Simulation summary

[r2SCAN shifted to the HSE06 gap] monoclinic OsTiSrO6 (C2): n(589 nm) for E ⊥ bc = 2.09, n_b(589 nm) = 2.25, c-axis refractive index at 589 nm = 2.39
[DFT-r2SCAN] rhombohedral Ga2Co7Y3 (R-3m): (ρλ)_max (worst transport axis) = 31.0 ×10⁻¹⁶ Ω m²